{"compound": "delafossite CuScO2", "space_group": "R-3m", "method": "DFT-r2SCAN", "net magnetic moment [μB/formula unit]": 0.00}
{"compound": "yttrium cobalt oxide Y3CoO6", "space_group": "Cmc21", "method": "r2SCAN+U", "total magnetic moment [μB per formula unit]": 4.0}
{"compound": "Fe2Co3PtNi2 intermetallic", "space_group": "Cmmm", "method": "AM05", "remark": "another spin order may be lower", "magnetic moment per formula unit [μB]": 12.16}
{"compound": "SrMgPI", "space_group": "P3m1", "method": "DFT-r2SCAN", "total magnetic moment per formula unit [μB]": 0.00}
{"compound": "BAsS3", "space_group": "P213", "method": "DFT-r2SCAN", "net moment [μB/formula unit]": 0.00}
{"compound": "BaUI6", "space_group": "Cc", "method": "r2SCAN+rVV10", "net magnetic moment [μB per formula unit]": 2.0}
{"compound": "Pd3Co5", "space_group": "Pmm2", "method": "DFT-PBEsol", "remark": "another spin order may be lower", "total spin moment per formula unit [μB]": 10.00}
{"compound": "MnCoRhGa intermetallic", "space_group": "F-43m", "method": "DFT-r2SCAN", "magnetic moment [μB per formula unit]": 0.00}
{"compound": "actinium gallium nitride AcGaN", "space_group": "C2/m", "method": "r2SCAN+rVV10", "magnetic moment [μB per formula unit]": 0.00}
{"compound": "Ba4Te2I3", "space_group": "P-3m1", "method": "vdW-DF-cx", "net magnetic moment [μB per formula unit]": 0.00}
{"compound": "Ca3Nb4O12F2", "space_group": "R-3m", "method": "DFT-r2SCAN", "total spin moment [μB/formula unit]": 0.00}
{"compound": "Ti2Ag2CoCuAl2", "space_group": "P-4m2", "method": "PBEsol+SOC", "magnetic moment [μB/formula unit]": 0.36}
{"compound": "RuCo4Ni intermetallic", "space_group": "Amm2", "method": "DFT-HSE06", "remark": "another spin order may be lower", "net magnetic moment [μB per formula unit]": 9.67}
{"compound": "ZnGaGeP3", "space_group": "Cm", "method": "DFT-HSE06", "magnetic moment [μB/formula unit]": 0.00}
{"compound": "Pd6SiSb2", "space_group": "P-62m", "method": "DFT-r2SCAN", "total magnetic moment per formula unit [μB]": 0.00}
{"compound": "zirconium vanadium sulfide ZrV3S6", "space_group": "P6322", "method": "DFT-r2SCAN", "total spin moment per formula unit [μB]": 1.0}
{"compound": "LiCl", "space_group": "F-43m", "method": "r2SCAN0", "total spin moment [μB per formula unit]": 0.00}
{"compound": "bismuth vanadium chloride BiVCl6", "space_group": "R-3", "method": "DFT-PBEsol", "remark": "another spin order may be lower", "net moment [μB/formula unit]": 2.0}
{"compound": "BaLaCo2O5", "space_group": "P4/mmm", "method": "DFT-PBEsol", "remark": "another spin order may be lower", "magnetic moment [μB/formula unit]": 3.59}
{"compound": "SrCu3O4", "space_group": "Cmmm", "method": "r2SCAN+D3(BJ)-ATM", "remark": "other calculations of this phase find no net moment", "magnetic moment [μB per formula unit]": 1.00}
{"compound": "manganese cobalt silicide MnCoSi4", "space_group": "P4/mmm", "method": "r2SCAN+SOC", "remark": "other calculations of this phase find no net moment", "total spin moment [μB per formula unit]": 1.15}
{"compound": "cesium chromium chloride CsCrCl3", "space_group": "C2/m", "method": "DFT-PBEsol", "remark": "not the ground state", "total magnetic moment [μB/formula unit]": 4.0}
{"compound": "europium bismuth tungsten oxide EuBiW2O9", "space_group": "Pnma", "method": "BLYP", "magnetic moment per formula unit [μB]": 6.02}
{"compound": "Mn3CoSb5", "space_group": "P63mc", "method": "r2SCAN+rVV10", "remark": "the magnetic order is undecided", "total magnetic moment [μB per formula unit]": 0.00}
{"compound": "holmium lutetium tantalum oxide HoLu7Ta8O32", "space_group": "C2", "method": "r2SCANh", "remark": "4f moments left out", "net moment [μB/formula unit]": 0.00}
{"compound": "Hf2FeGe", "space_group": "Cmcm", "method": "DFT-HSE06", "remark": "another spin order may be lower", "total spin moment [μB/formula unit]": 0.96}
{"compound": "kusachiite (Bi2CuO4)", "method": "r2SCAN+U+rVV10", "magnetic moment [μB/formula unit]": 0.00}
{"compound": "B3AsSe2", "space_group": "P3m1", "method": "r2SCAN+rVV10", "magnetic moment [μB/formula unit]": 0.00}
{"compound": "Mn2Nb2O9", "space_group": "P1", "method": "r2SCAN+U", "total magnetic moment per formula unit [μB]": 0.00}
{"compound": "Co2Ru2GeSi3", "space_group": "Pm", "method": "LAK", "remark": "another spin order may be lower", "magnetic moment per formula unit [μB]": 2.03}
{"compound": "nickel cobalt iridium oxide NiCoIr2O6", "space_group": "Pmn21", "method": "r2SCAN+U", "magnetic moment per formula unit [μB]": 0.00}
{"compound": "CaLaGe3", "space_group": "Fmmm", "method": "DFT-r2SCAN", "total magnetic moment [μB per formula unit]": 0.00}